Calculated properties

compound; space group; case; lab value; method; remark; formation energy [eV per atom]
CoMnO₃(OH); P2₁; -; -; r2SCAN; -; -1.54
Ru3Ir; P-6m2; -; -; PBE; doubtful: it includes the strain energy of another functional's geometry; -0.02
AlCu; P4/nmm; -; AlCu (C2/m): formation enthalpy -9.8 kcal/mol (298 K); LAK; doubtful: it includes the strain energy of another functional's geometry; -0.13
K4Na2Ir2O7; C2/m; -; -; r2SCAN; -; -1.36
ordered SrIn₀.₅Al₁.₅; P6₃/mmc; -; -; PBE; -; -0.27
rubidium manganese beryllium phosphide (RbMn₂Be₂P₃); P4mm; -; -; r²SCAN+rVV10; -; -0.51
IrCdGe; P4/nmm; no spin; -; r2SCAN; -; -0.15
Na2PtAs2; P4/mbm; -; -; r2SCAN; -; -0.59
lithium aluminum silicide (Li₆AlSi); R-3m; -; -; PBE; -; -0.19
In₂BP₃; I-4m2; -; -; PBE; -; 0.04
copper monoiodide; Pm; -; CuI (marshite, F-43m): formation enthalpy -67.8 kJ/mol (298 K); vdW-DF-cx; -; -0.07
lutetium rhodium boride (LuRh₂B₂); I4/mmm; -; -; PBEsol; -; -0.71
strontium silver oxide (SrAgO₂); Cmcm; -; -; r²SCAN+rVV10; -; -1.64
KAgY2S4; R-3m; -; -; r2SCAN; -; -1.86
lead chromium fluoride (PbCrF₄); P4/mbm; -; -; r²SCAN+U; -; -2.63
nickel plutonium chloride (NiPuCl₆); R-3; -; -; r²SCAN+U; -; -1.63
Ba₄(O₂)Br₆; Cmc2₁; -; -; r²SCAN+rVV10; -; -2.44
Re₃B₄C; P-6m2; -; -; r2SCAN; -; -0.25
niobium(IV) bromide; C2/m; -; -; PBE; -; -0.92
intermetallic RbZnBi; P6₃/mmc; -; -; r2SCAN; -; -0.38
barium platinum germanide (BaPtGe); P2₁3; -; -; r2SCAN; -; -1.02
intermetallic PdPt₃; I4/mmm; -; -; PBE; -; -0.02
ThCdSe3; Cmcm; -; -; PBEsol; -; -1.24
L12 ZnPt₃; Pm-3m; -; -; PBEsol; -; -0.32